First-principles data

r2SCAN run on ScLuS₃ (Fddd), nonmagnetic calculation finished: calculated band gap = 1.47 eV
r2SCAN run on HgPb5Sn2 (P4/mmm) finished: calculated band gap = 0.00 eV